First-principles data

1. MgSc2Zr3N6 in C2/m: r2SCAN meta-GGA visible transmittance T<sub>vis</sub> at a film thickness of 10 nm 92 %, hyperbolic bandwidth 0.00 eV, mean interband ε″ (800–2500 nm) 5.1
2. tetragonal Sr<sub>2</sub>LaAg<sub>2</sub> intermetallic in P4/mbm: r2SCAN meta-GGA visible transmittance T<sub>vis</sub> at a film thickness of 10 nm 37 %, hyperbolic bandwidth 0.00 eV, mean interband ε″ (800–2500 nm) 33
3. tetragonal francium copper oxide (Fr<sub>2</sub>CuO<sub>2</sub>) in I4/mmm: r2SCAN+rVV10 visible transmittance T<sub>vis</sub> at a film thickness of 10 nm 97 %, hyperbolic bandwidth 0.67 eV, mean interband ε″ (800–2500 nm) 0.34
4. orthorhombic ruthenium aluminum silicide (Ru<sub>6</sub>Al<sub>5</sub>Si) in Cmmm: r2SCAN meta-GGA visible transmittance T<sub>vis</sub> at a film thickness of 10 nm 63 %, hyperbolic bandwidth 0.00 eV, mean interband ε″ (800–2500 nm) 5.1
5. monoclinic thallium barium bismuth oxide (TlBa<sub>4</sub>Bi<sub>3</sub>O<sub>12</sub>) in C2/m: r2SCAN meta-GGA visible transmittance T<sub>vis</sub> at a film thickness of 10 nm 80 %, hyperbolic bandwidth 0.00 eV, mean interband ε″ (800–2500 nm) 5.0
6. monoclinic Y<sub>6</sub>SbSe<sub>5</sub> in C2/m: r2SCAN+rVV10 visible transmittance T<sub>vis</sub> at a film thickness of 10 nm 79 %, hyperbolic bandwidth 0.00 eV, mean interband ε″ (800–2500 nm) 16
7. orthorhombic potassium barium indium arsenide (K<sub>2</sub>BaInAs<sub>2</sub>) in Pmc2<sub>1</sub>: r2SCAN+rVV10 visible transmittance T<sub>vis</sub> at a film thickness of 10 nm 50 %, hyperbolic bandwidth 0.46 eV, mean interband ε″ (800–2500 nm) 4.1
8. rhombohedral PaCs<sub>2</sub>Te<sub>3</sub>O<sub>12</sub> in R-3m: r2SCAN meta-GGA visible transmittance T<sub>vis</sub> at a film thickness of 10 nm 94 %, hyperbolic bandwidth 0.88 eV, mean interband ε″ (800–2500 nm) 0.01
9. tetragonal Ba<sub>2</sub>SbO<sub>2</sub>Se<sub>2</sub> in I4/mmm: r2SCAN meta-GGA visible transmittance T<sub>vis</sub> at a film thickness of 10 nm 73 %, hyperbolic bandwidth 0.71 eV, mean interband ε″ (800–2500 nm) 0.01
10. tetragonal CuLaBN in P4/nmm: r2SCAN meta-GGA visible transmittance T<sub>vis</sub> at a film thickness of 10 nm 67 %, hyperbolic bandwidth 0.00 eV, mean interband ε″ (800–2500 nm) 18
11. SrBi(BO3)2 in C2/c: r2SCAN meta-GGA visible transmittance T<sub>vis</sub> at a film thickness of 10 nm 80 %, hyperbolic bandwidth 0.79 eV, mean interband ε″ (800–2500 nm) 0.58
12. monoclinic hafnium zirconium niobium nitride (Hf<sub>3</sub>Zr<sub>2</sub>NbN<sub>6</sub>) in C2/m: r2SCAN meta-GGA visible transmittance T<sub>vis</sub> at a film thickness of 10 nm 42 %, hyperbolic bandwidth 0.00 eV, mean interband ε″ (800–2500 nm) 63